Computed values

| compound | symmetry | case | functional | remark | result |
|---|---|---|---|---|---|
| Y8GeTe3Se3 | R-3m, #166 | - | r2SCAN+rVV10 | metallic, and in good metals electrons carry most of the heat | K/μ 1.73; vl 4.55 km s⁻¹; shear wave velocity 2.60 km s⁻¹; average elastic wave velocity vm 2.89 km s⁻¹; Debye temp. 285 K; amorphous limit of the lattice thermal conductivity 0.60 W m-1 K-1 |
| amorphous Si0.84Zr0.16O1.24N0.507 | - | - | r2SCAN+rVV10 | a learned potential made the glass | density ρ 3.00 g/cc |
| trigonal CaCd2Sb2 (10-11) with a SiO2 (101) (I-42d) overlayer | - | - | r2SCAN+rVV10 | - | separation work 0.58 J/m2; shortest distance across the interface 2.22 Å; interfacial dipole 0.94 eV |
| RbKLaYO4 | P2/m | - | SevenNet-0 (machine-learned potential) | - | transverse acoustic velocity vT in polycrystalline form 2.747 km s⁻¹; elastic Debye temperature θD 346.3 K |
| Ba2CaCrN4 | Pmmn | - | r2SCAN | - | hole effective mass along [010] 0.59 mₑ; effective hole mass along the crystallographic c axis 3.6 mₑ; hole effective mass along the a axis 6.8 mₑ |
| Ge3TeSe2 | Cmc21, #36 | - | r2SCAN+rVV10 | elastically unstable | elastic constant C44 -2.5 GPa; elastic constant C55 12.5 GPa; elastic constant C66 -4.9 GPa |
| La2ScIr4As3 | P-4m2, #115 | - | r2SCAN | - | DOS(EF) (with SOC) 0.45 per eV per atom |
| Ce2FePt3Si4 | P-4m2, #115 | - | r2SCAN | - | atomic volume 17.5 Å³/atom |
| La2Zn5Si3 | P4mm, #99 | - | r2SCAN | - | spectral position of the reflectivity minimum 740 nm; reflectance at the local minimum of the reflection spectrum 53 % |
| LaCu2In5 | Immm, #71 | - | r2SCAN | - | energy width ΔE of the hyperbolic window 0.00 eV; average interband ε₂ between 800 and 2500 nm 51 |
| Y2Ni2S5 | Immm, #71 | - | r2SCAN+rVV10 | - | density ρ 4.77 g/cc; formation energy with respect to competing phases 73 meV per atom; cohesive energy Ec 5.27 eV per atom; density of states at the Fermi energy 0.18 per eV per atom |
| Fe2Co | P-3m1, #164 | - | r2SCAN | - | net magnetic moment μ 2.43 Bohr magnetons per atom |
| BeCN2 | I-42d | - | r2SCAN | - | average linear thermal expansion coefficient at 300 K 5.9 ppm/°C; mean αL (300–1000 K) 8.2 ppm/°C; fully quasi-harmonic thermal expansion coefficient at 300 K 6.0 ppm/°C; mean Gruneisen coefficient γ(300 K) 0.64; thermal pressure coefficient at 300 K 1.5 MPa/K; zero-point volume expansion 1.26 % of volume |
| NaBS2O8 | P2/c | Na vacancy | r2SCAN with HSE06 band edges | further charges may be stable | zero-phonon line (ZPL) for electron capture at q = 0 6.03 eV; lattice reorganization energy λ (e⁻ capture, initial q = 0) 1.63 eV; avg. phonon energy (e⁻ capture at q = 0) 98 meV; lower-bound Huang-Rhys factor for capture of an electron by the defect with charge 0 16.6; classical barrier for nonradiative electron capture in the 0 charge state 2.97 eV; emission peak energy for radiative electron capture in charge state 0 4.40 eV |
| ZrAgAuZn | F-43m, #216 | - | r2SCAN | - | average Zr Bader charge 1.62 e; average Ag Bader charge -0.28 e; average Au Bader charge -1.17 e; average Zn Bader charge -0.16 e |
| cubic MgSe (100) on tetragonal LaCuOSe (102) | - | - | r2SCAN+rVV10 with HSE06 band edges | - | VBO (MgSe relative to LaCuOSe) -0.63 eV; CBO (MgSe relative to LaCuOSe) -0.72 eV |